{"compound": "Ni(NH3)6(I3)2", "space_group": "C2/c", "method": "r²SCAN+U+rVV10", "energy above hull (E_hull) [meV per atom]": 51, "mass density [g/cc]": 3.22, "formation enthalpy with spin-orbit coupling [eV atom⁻¹]": -0.404}
{"compound": "PbCuSm", "space_group": "P6_3mc", "method": "r²SCAN", "ħω_ph at 50% of cumulative ρ(77 K) [meV]": 11}
{"compound": "Ba0.5Pb0.5SnO3/SrHfO3 heterojunction on KTaO3(001)", "method": "a dielectric-dependent hybrid+SOC", "remark": "this method failed a lab check: barrier for electrons", "conduction band lineup (SrHfO3 measured from Ba0.5Pb0.5SnO3) [eV]": 2.526}
{"compound": "MgPtPdGe", "space_group": "Pmmm", "method": "DFT-LDA", "ΔH_f [eV atom⁻¹]": -0.60}
{"compound": "PtSbSe", "space_group": "P213", "method": "r²SCAN", "platinum 5d occupation number per atom": 8.9, "normalized first moment of the occupied Pt 5d projected density of states about E_F [eV]": -4.08, "antimony 5s occupation number per atom": 1.8, "normalized first moment of the occupied Sb 5s projected density of states about E_F [eV]": -9.91, "antimony 5p occupation number per atom": 2.9, "normalized first moment of the occupied Sb 5p projected density of states about E_F [eV]": -4.42}
{"compound": "SnAg2SeS2", "space_group": "Cmc2_1", "system": "vacancy on the Se sublattice (VSe), in the growth regime where the defect forms most readily", "method": "r²SCAN+rVV10 with HSE06 band edges", "remark": "further charges may be stable", "defect formation energy E^f for a mid-gap Fermi level [eV]": 1.57}
{"compound": "SmAgPb", "space_group": "P63mc", "method": "r²SCAN+SOC", "remark": "The undoped crystal's own electrons and holes change the coefficient by 10 μV/K or more up to 10²⁰ per cm³ at 300 K, up to 10²⁰ at 600 K and up to 10²¹ at 900 K, and the second set's often at heavier doping and lower temperature too. Those values, of which some even have their sign reversed, hang on the overlap, and on giving electrons and holes the same relaxation time. r2SCAN can close a real gap. In the DFT code and without spin-orbit coupling, HSE06 gives these bands no gap", "thermoelectric power of the undoped crystal at 300 K [μV K⁻¹]": -19, "thermoelectric power of the undoped crystal at 600 K [μV K⁻¹]": -29, "thermoelectric power of the undoped crystal at 900 K [μV K⁻¹]": -32}
{"compound": "MnSrO4", "space_group": "P2_1/c", "method": "HSE", "largest absolute integrated magnetization in any Mn atomic sphere [μB]": 0.83}